DFT results

Compound; Symmetry; Theory; Cell volume V (80 atoms) [Å³]
AlWCa₂; P-1, triclinic; r2SCAN; 2415